Computed values

strontium ruthenium arsenide (SrRu₂As₂) [I4/mmm] by DFT-r2SCAN → plasma frequency along the a axis 3.5 eV, plasma energy along the c axis 3.3 eV
BaSr2Al2Sn2 [Immm] by DFT-r2SCAN → plasma frequency 2.2 eV, r.m.s. band velocity at the Fermi level 0.45 ×10⁶ m/s, density of states at the Fermi level for both spins 0.31 per eV per atom, electron-phonon interaction constant λel-ph 0.33, electron–phonon transport coupling constant λtr 0.35, energy below which phonons contribute 50% of the transport coupling constant λtr 14 meV
ErSi (erbium monosilicide) [Cmcm] by DFT-r2SCAN → plasma frequency 4.0 eV, r.m.s. band velocity at the Fermi level 0.54 ×10⁶ m/s, density of states at the Fermi level for both spins 0.44 per eV per atom, electron-phonon interaction constant λel-ph 0.27, electron–phonon transport coupling constant λtr 0.32, energy below which phonons contribute 50% of the transport coupling constant λtr 15 meV
Ce-Cd-Tl compound CeCdTl [P6₃/mmc] by DFT-PBEsol → plasma frequency per spin channel 1.5 eV, density of states at the Fermi level per spin 1.66 per eV per atom, λe-ph (spin-up and spin-down carriers, each) 0.32, electron–phonon transport coupling constant λtr for carriers of either spin 0.68
magnesium palladium antimonide (MgPd₂Sb) [Fm-3m] by DFT-r2SCAN → plasma frequency 5.8 eV, r.m.s. band velocity at the Fermi level 0.86 ×10⁶ m/s, logarithmic average phonon frequency ω_log 6.4 meV, Allen–Dynes root-mean-square phonon frequency ω2 9.2 meV, λ⟨ω²⟩ 68 meV², median phonon energy weighted by α²F(ω)/ω 5.9 meV
NiAs-type IrSn by PBEsol + spin-orbit coupling → plasma frequency 5.9 eV, r.m.s. band velocity at the Fermi level 0.76 ×10⁶ m/s, density of states at the Fermi level for both spins 0.44 per eV per atom, electron-phonon interaction constant λel-ph 0.38, electron–phonon transport coupling constant λtr 0.38, energy below which phonons contribute 50% of the transport coupling constant λtr 9.0 meV
YNi6Ge4 [P-6m2] by DFT-r2SCAN → plasma frequency along the a axis 2.9 eV, plasma energy along the c axis 3.6 eV
Y-Ni-In compound YNiIn [P-62m] by DFT-r2SCAN → plasma frequency 3.8 eV, r.m.s. band velocity at the Fermi level 0.34 ×10⁶ m/s, logarithmic average phonon frequency ω_log 13 meV, Allen–Dynes root-mean-square phonon frequency ω2 15 meV, λ⟨ω²⟩ 130 meV², median phonon energy weighted by α²F(ω)/ω 15 meV
hcp Zn [P63/mmc] by DFT-r2SCAN → plasma frequency along the a axis 8.6 eV, plasma energy along the c axis 11 eV [expt.: plasma energy = 10.01 eV, plasma energy = 10 eV]
B20 PtAl by DFT-r2SCAN → plasma frequency 2.9 eV, r.m.s. band velocity at the Fermi level 0.60 ×10⁶ m/s, density of states at the Fermi level for both spins 0.13 per eV per atom, electron-phonon interaction constant λel-ph 0.15, electron–phonon transport coupling constant λtr 0.16, energy below which phonons contribute 50% of the transport coupling constant λtr 12 meV
HfB₁₂ (hafnium dodecaboride) [Fm-3m] by DFT-r2SCAN → plasma frequency 6.7 eV, r.m.s. band velocity at the Fermi level 1.21 ×10⁶ m/s, logarithmic average phonon frequency ω_log 11 meV, Allen–Dynes root-mean-square phonon frequency ω2 36 meV, λ⟨ω²⟩ 1300 meV², median phonon energy weighted by α²F(ω)/ω 7.0 meV
Sc-Ni-Zn compound Sc₃NiZn₂ [P4/mmm] by DFT-r2SCAN → plasma frequency along the a axis 5.0 eV, plasma energy along the c axis 4.5 eV
Ca3Pd2 [R-3] by DFT-r2SCAN → plasma frequency 2.7 eV, r.m.s. band velocity at the Fermi level 0.44 ×10⁶ m/s, density of states at the Fermi level for both spins 0.37 per eV per atom, electron-phonon interaction constant λel-ph 0.13, electron–phonon transport coupling constant λtr 0.13, energy below which phonons contribute 50% of the transport coupling constant λtr 10 meV
Sc2Rh5ZnB2 [P4/mbm] by DFT-r2SCAN → plasma frequency along the a axis 2.8 eV, plasma energy along the c axis 3.9 eV
ScTe2 [Immm] by PBEsol + spin-orbit coupling → plasma frequency 3.7 eV, r.m.s. band velocity at the Fermi level 0.62 ×10⁶ m/s, density of states at the Fermi level for both spins 0.35 per eV per atom, electron-phonon interaction constant λel-ph 0.41, electron–phonon transport coupling constant λtr 0.41, energy below which phonons contribute 50% of the transport coupling constant λtr 12 meV